* Mg₂SnSiN₄ (space group I-42m), temperature: 600 K: r2SCAN meta-GGA force from third-order IFCs as % of that from second-order IFCs at classical thermal displacements 19, percentage contribution of four-phonon processes to the scattering of heat-carrying phonons 4, 100 × κC/(κP + κC) 1
* SrGaTaO₅ (space group C2/c), temperature: 600 K: r2SCAN meta-GGA force from third-order IFCs as % of that from second-order IFCs at classical thermal displacements 22, percentage contribution of four-phonon processes to the scattering of heat-carrying phonons 15, 100 × κC/(κP + κC) 27
* 1:2 ordered perovskite Ba₃NiNb₂O₉, temperature: 300 K: r2SCAN+U force from third-order IFCs as % of that from second-order IFCs at classical thermal displacements 14, percentage contribution of four-phonon processes to the scattering of heat-carrying phonons 6, 100 × κC/(κP + κC) 9
* Ca₃Lu₄O₉ (space group R3), temperature: 600 K: r2SCAN meta-GGA force from third-order IFCs as % of that from second-order IFCs at classical thermal displacements 22, percentage contribution of four-phonon processes to the scattering of heat-carrying phonons 19, 100 × κC/(κP + κC) 34
* Sr₂Ga₂S₅ (space group Pbca), temperature: 300 K: r2SCAN meta-GGA force from third-order IFCs as % of that from second-order IFCs at classical thermal displacements 18, percentage contribution of four-phonon processes to the scattering of heat-carrying phonons 6, 100 × κC/(κP + κC) 19
* Cu2Mg(PO4)2 (space group P1), at 300 K: r2SCAN meta-GGA force from third-order IFCs as % of that from second-order IFCs at classical thermal displacements 14, percentage contribution of four-phonon processes to the scattering of heat-carrying phonons 11, 100 × κC/(κP + κC) 5
* Sr2YbSbO6 (space group P21/c), at 600 K: r2SCAN meta-GGA force from third-order IFCs as % of that from second-order IFCs at classical thermal displacements 20, percentage contribution of four-phonon processes to the scattering of heat-carrying phonons 16, 100 × κC/(κP + κC) 27
* GaSiTe (space group R-3m), at 600 K: r2SCAN+rVV10 force from third-order IFCs as % of that from second-order IFCs at classical thermal displacements 23, percentage contribution of four-phonon processes to the scattering of heat-carrying phonons 26, 100 × κC/(κP + κC) 1